Co2V2O7 (P21/c) was studied in harmonic phonons (r2SCAN+U, with PBEsol+U's Born charges), where its centroid of the r2SCAN+U phonon DOS equals 391 1/cm, its maximum phonon frequency ω_max calculated with r²SCAN+U equals 976 1/cm, its phonon zero-point energy E_ZP from r2SCAN with a Hubbard U correction equals 72.7 meV atom⁻¹ and its r2SCAN+U harmonic constant-volume heat capacity at 298 K equals 202 J/(mol K).